First-principles data

BaPd2Ag [R-3m] | r²SCAN | mean Bader basin volume V_Bader of Ba: 28.6 Å3 | mean Bader basin volume V_Bader of Pd: 23.6 Å3 | mean Bader basin volume V_Bader of Ag: 23.8 Å3
hexagonal SrAgPb [#189] | PET-MAD-S 1.6 (machine-learned potential) (remark: doubtful: it relaxed to a cell whose proportions differ from the given one's by over 8%) | bulk modulus: 36 GPa